Calculated properties

* Sr5Ti2N6 [P-1]: the study of doping limits (r2SCAN, against HSE06's band edges) EC − EF at the n-type doping limit -0.62 eV